1. P63/mmc Tl(10-10) on P63/mmc Co(0001): r2SCAN+rVV10 work of separation 1.86 J/m², shortest distance across 2.68 Å, contact potential -1.42 eV
2. W (110) on orthorhombic perovskite-structured LaScO₃ (001): r2SCAN+rVV10 (remark: this method failed a lab check: a work of adhesion's change between two substrates) work of separation 2.01 J/m², work of adhesion (at most twice the metal's surface energy) 2.01 J/m², contact angle 119 degrees
3. orthorhombic BaTiO₃ (100)/orthorhombic InGaN₂ (100) [wurtzite (11-20)] interface: r2SCAN+rVV10 work of separation 2.69 J/m², shortest distance across 1.97 Å, interface dipole 0.53 eV
4. Pm-3m BaZrO3(110) on R-3m NaInSe2(10-14): r2SCAN+rVV10 work of separation 0.701 J/m², shortest distance across 2.16 Å, interface dipole -0.586 eV
5. fcc Al (100)/cubic BaTe (100) interface: r2SCAN+rVV10 (remark: this method failed a lab check: work of separation) work of separation 0.548 J/m²
6. tetragonal Mo₅Si₃ (100)/C15 MgCu₂ (100) interface: r2SCAN+rVV10 work of separation 3.26 J/m², shortest distance across 2.18 Å, contact potential -0.10 eV
7. CuPd (110) on rhombohedral perovskite-structured LaAlO₃ (101̄0): r2SCAN+rVV10 (remark: this method failed a lab check: a work of adhesion's change between two substrates) work of separation 1.20 J/m², work of adhesion (at most twice the metal's surface energy) 1.20 J/m², contact angle 113 degrees
8. Pb (001) on Al₂O₃ (100) (β-gallia type): r2SCAN+rVV10 (remark: this method failed a lab check: a work of adhesion's change between two substrates) work of separation 0.33 J/m², work of adhesion (at most twice the metal's surface energy) 0.33 J/m², contact angle 107 degrees; vs experiment: Pb on Al2O3 (α): work of adhesion 0.19 J/m² ((0001) face, liquid metal, in Ar + H2, sessile drop contact angle)